DFT results

Task: estimate the r²SCAN result for LiHoO2 [P21/c] (at 600 K).
Answer: upper cut-off frequency enclosing 50% of the integrated spectral thermal conductivity κ(ω) 57 cm^-1 and upper cut-off frequency enclosing 90% of the integrated spectral thermal conductivity κ(ω) 241 cm^-1

Task: estimate the r²SCAN result for BaCuS3Sc [Cmcm] (temp. 300 K).
Answer: upper cut-off frequency enclosing 50% of the integrated spectral thermal conductivity κ(ω) 60 cm^-1 and upper cut-off frequency enclosing 90% of the integrated spectral thermal conductivity κ(ω) 180 cm^-1

Q: What does r²SCAN give for PtS2 [Fd-3m] (temp. 600 K)?
A: The upper cut-off frequency enclosing 50% of the integrated spectral thermal conductivity κ(ω) is 50 cm^-1 and the upper cut-off frequency enclosing 90% of the integrated spectral thermal conductivity κ(ω) is 115 cm^-1.

Task: estimate the r²SCAN result for Ca2MgN2 [P21/c] (temp. 300 K).
Answer: upper cut-off frequency enclosing 50% of the integrated spectral thermal conductivity κ(ω) 67 cm^-1 and upper cut-off frequency enclosing 90% of the integrated spectral thermal conductivity κ(ω) 178 cm^-1

Task: estimate the r²SCAN result for CaY4S7 [Cm] (at 300 K).
Answer: upper cut-off frequency enclosing 50% of the integrated spectral thermal conductivity κ(ω) 65 cm^-1 and upper cut-off frequency enclosing 90% of the integrated spectral thermal conductivity κ(ω) 183 cm^-1

Task: estimate the r²SCAN result for SrCa3Si2 [Pmc21] (at 600 K).
Answer: upper cut-off frequency enclosing 50% of the integrated spectral thermal conductivity κ(ω) 49 cm^-1 and upper cut-off frequency enclosing 90% of the integrated spectral thermal conductivity κ(ω) 179 cm^-1

Task: estimate the r²SCAN result for As2La2MnO2Zn [P-4m2] (temp. 600 K).
Answer: upper cut-off frequency enclosing 50% of the integrated spectral thermal conductivity κ(ω) 62 cm^-1 and upper cut-off frequency enclosing 90% of the integrated spectral thermal conductivity κ(ω) 325 cm^-1

Task: estimate the r²SCAN result for AlCrO6Pd [P42nm] (temp. 600 K).
Answer: upper cut-off frequency enclosing 50% of the integrated spectral thermal conductivity κ(ω) 99 cm^-1 and upper cut-off frequency enclosing 90% of the integrated spectral thermal conductivity κ(ω) 239 cm^-1